DFT results

Calculations on Mg2Zn2Te3Se (space group Pm) with PBEsol yield a volume of the conventional unit cell of 462.9 Å³, a number of atoms in the cell of 16 and a volume per atom of 28.93 Å³.

Calculations on Au1 Pd1 Sn2 (space group P-3m1) with PET-MAD-S 1.6 (machine-learned potential) yield a volume of the conventional unit cell of 85.57 Å³, a number of formula units Z of 1 and a volume per atom of 21.39 Å³.

With r2SCAN+rVV10, we obtain for Br6 Cs2 Gd1 K1 (space group Fm-3m) a volume of the conventional unit cell (40 atoms) of 1598 Å³ and a volume per atom of 39.94 Å³.

With r²SCAN, we obtain for Co4 Nb2 P3 (space group P-62m) a volume of the conventional unit cell (Z = 4) of 434.2 Å³ and a volume per atom of 12.06 Å³.

Calculations on LaInN2 (space group Pnma) with r²SCAN yield a volume of the conventional unit cell (16 atoms) of 247.7 Å³.

With r²SCAN, we obtain for Al2 Ni3 Si1 (space group Cmmm) a volume of the conventional unit cell of 137.8 Å³ and a number of atoms in the cell of 12.

Calculations on Li2 N2 Sn1 (space group P-3m1) with PBEsol yield a volume of the conventional unit cell (Z = 1) of 49.98 Å³.

Calculations on Nb3 Zn1 (space group Pmm2) with MACE-MPA-0 (machine-learned potential) yield a volume of the conventional unit cell (4 atoms) of 69.61 Å³ and a volume per atom of 17.40 Å³.